DFT results

r2SCAN with HSE06 band edges gives interstitial Cu (Cuᵢ) in moganite (SiO₂) a ZPL for capture of a valence-band hole (initial charge state -1) of 6.16 eV and an emission peak energy for radiative hole capture in charge state -1 of 4.42 eV.

r2SCAN+rVV10 predicts that Cu₂InBr₈ (C2/m) has a site-resolved magnetic moment (Cu) of 0.27 μ_B.

DFT-r2SCAN predicts that ScHf₂Si₂ (P4/mbm) has a 450 nm reflectance of 44 %, a 550 nm reflectance of 51 %, a 633 nm reflectance of 49 % and a 650 nm reflectance of 48 %.

r2SCAN with HSE06 band edges predicts that a substitutional Be impurity at the B site (Be_B) in NaBS₂O₈ (P2/c) (remark: further charges may be stable) has an ε(0/-) − E_v of 2.46 eV and an E_c − ε(0/-) of 5.79 eV.